Crystal; Symmetry; System; Functional; Calculated band gap [eV]
YBiIn2O6; P-6m2; 2 + 2 superlattice; GW (G₀W₀@PBEsol); 2.0
Mn3CrO6; R-3; -; HSE; 2.1